Formula & Symmetry & Functional & Result \\
\hline
PbGa5P4 & R3m & LDA & volume of the conventional unit cell (hexagonal axes) 634.9 Å³; number of formula units Z 3; volume per atom 21.16 Å³ \\
InAlPSb & Pm, No. 6 & PET-MAD-S 1.6 (machine-learned potential) & unit cell volume 218.2 Å³; number of atoms in the cell 8; volume per atom 27.28 Å³ \\